Computed values

Tl2PdSe2 (No. 55) was studied in r²SCAN, where its mass density equals 8.54 g/cm³, its formation energy ΔEcp relative to the most competing phases equals 0 meV atom⁻¹, its atomisation energy per atom equals 3.11 eV per atom and its density of states at the Fermi energy equals 0.04 per eV per atom. Within HSE06, Cr at the Ga position (Cr_Ga) in Ga3AlP4 (No. 121) (crystallographic site 2a located at 0, 0, 0) is found to have a transition level ε(1+/0) measured from the VBM of 0.38 eV, a transition level ε(1+/0) measured down from the CBM of 1.91 eV, a transition level ε(0/1−) measured from the VBM of 1.14 eV, a transition level ε(0/1−) measured down from the CBM of 1.15 eV, a transition level ε(1−/2−) measured from the VBM of 2.15 eV and a transition level ε(1−/2−) measured down from the CBM of 0.14 eV. Within optB86b-vdW, MoAs2Te2 (No. 143) is found to have a calculated band gap Eg of 0.7 eV. RbBaPS4 (No. 62) was studied in r²SCAN+rVV10, where its average Rb Bader charge equals 0.85 e, its average Ba Bader charge equals 1.52 e, its average P Bader charge equals 1.61 e and its average S Bader charge equals -0.99 e. Within r²SCAN+rVV10 shifted to the HSE06 gap, KAg2PSe4 (No. 121) is found to have a refractive index extrapolated to infinite wavelength of 2.54, an ion-clamped dielectric constant of 6.48, a n at 589 nm of 2.81, a birefringence in the long-wavelength limit of 0.224, a birefringence (λ = 589 nm) of 0.272 and a threshold energy for direct absorption of 1 per micrometer of 2.48 eV. Mg3V4(PO4)6 (No. 2) was studied in r²SCAN+U, where its V/N equals 11 Å³ per atom. Within PBEsol, TiPd2Au4 (C2/m) is found to have a calculated band gap Eg of 0.0 eV. Zr3Sc3Ru2Pd4 (No. 139) (ε_biax = +1.6% in the (110) plane, all other strains zero) was studied in r²SCAN, where its lowest ω_opt(Γ) (< 0 if imaginary) equals 56.48 1/cm. Within r²SCAN+rVV10, Al2SiTe (No. 122) (T = 600 K) is found to have a median mean free path of heat carriers of 87 nm, a median vg (heat carriers) of 2.6 km/s and a median relaxation time of heat-carrying phonons of 33 ps. Gd3Ni2Hg2 (Cmmm) was studied in r²SCAN, where its n(Gd 5d) per atom summed over filled states equals 2.4, its band center ε_5d − EF of occupied Gd states equals -2.11 eV, its n(Gd 4f) per atom summed over filled states equals 7.1, its band center ε_4f − EF of occupied Gd states equals -5.42 eV, its n(Ni 3d) per atom summed over filled states equals 8.9 and its band center ε_3d − EF of occupied Ni states equals -1.91 eV. C2H6CsF2Ga (No. 15) was studied in r²SCAN+rVV10, where its stiffness coefficient c46 equals -0.4 GPa. Within r²SCAN+rVV10 shifted to the HSE06 gap, C13H15FN2O3 (No. 2) is found to have a refractive index extrapolated to infinite wavelength of 1.72, an ion-clamped dielectric constant of 2.96, a n at 589 nm of 1.77, a birefringence in the long-wavelength limit of 0.241, a birefringence (λ = 589 nm) of 0.294 and a νd of 20. Within HSE06, CsAgBaBr4 (P21/m) is found to have a calculated band gap Eg of 4.1 eV. C2H9N4O4P (No. 9) was studied in r²SCAN+rVV10, where its n(O 2p) per atom summed over filled states equals 5.0, its occupied O 2p band center relative to the valence band maximum equals -2.53 eV, its n(N 2p) per atom summed over filled states equals 4.1 and its occupied N 2p band center relative to the valence band maximum equals -4.92 eV. Sc8CoPd2 (No. 12) was studied in r²SCAN, where its EFG Vzz (Co) equals -3.21 ×10²¹ V/m², its electric field gradient asymmetry η at the cobalt nucleus equals 0.29, its absolute value of the nuclear quadrupole coupling constant of cobalt equals 32.6 MHz, its highest Co NQR frequency equals 6.93 MHz, its EFG Vzz (Pd) equals -7.75 ×10²¹ V/m² and its electric field gradient asymmetry η at the palladium nucleus equals 0.47. Zr4InGa (P4/mcc) was studied in r²SCAN, where its V/N equals 22 Å³ per atom. Al3As2Sb (P3m1) (-1% biaxial strain in the (0001) plane) was studied in PBEsol, where its lowest ω_opt(Γ) (< 0 if imaginary) equals 49.51 1/cm, its lattice thermal conductivity (κxx + κyy + κzz)/3 at room temperature equals 30.50 W/(m K), its κ_lat ⊥ c at room temperature equals 33.91 W/(m K), its lattice thermal conductivity parallel to c (300 K) equals 23.67 W/(m K) and its orientation-averaged phonon thermal conductivity at room temperature for isotopically pure material equals 30.80 W/(m K). CaB4S7 (No. 31) was studied in r²SCAN, where its ferroelectric switching barrier (upper bound) equals 166 meV atom⁻¹, its upper bound to the double-well depth of the polar distortion equals 106 meV atom⁻¹ and its energy difference ΔE (non-polar reference minus polar structure) equals 106 meV atom⁻¹. Ge at the In position (Ge_In) in Ag3In (No. 12) (site fraction 1/8) was studied in r²SCAN+SOC, where its electronic density of states near the Fermi level (within about 0.4 eV) equals 0.299 states/eV per atom. Within r²SCAN, TiSn(PO4)2 (P21/m) (at 300 K) is found to have a median mean free path of heat carriers of 16 nm, a median vg (heat carriers) of 2.4 km/s and a median relaxation time of heat-carrying phonons of 5.9 ps. beta-tellurium monoiodide (No. 12) was studied in r²SCAN+rVV10, where its NN Te–I separation equals 2.78 Å and its nearest-neighbour spacing d(Te–Te) equals 2.93 Å. Pb2MgO2Cl2 (C2/m) was studied in r²SCAN+rVV10, where its absolute value of the nuclear quadrupole coupling constant of chlorine equals 2.93 MHz and its highest Cl NQR frequency equals 1.62 MHz. VBSe3 (No. 148) was studied in r²SCAN + spin-orbit coupling, where its V orbital moment for magnetization along the c axis equals -0.036 Bohr magnetons, its Se orbital moment for magnetization along the c axis equals 0.004 Bohr magnetons and its μ_orb of V (spins ∥ a) equals -0.024 Bohr magnetons. NiPt2Ge3 (C2/m) was studied in r²SCAN, where its ε″ (interband, 0.5 eV) equals 79, its ε″ (interband, 0.75 eV) equals 39, its ε″ (interband, 1 eV) equals 27, its ε″ (interband, 1.25 eV) equals 23, its ε″ (interband, 1.5 eV) equals 19 and its ε″ (interband, 2 eV) equals 15.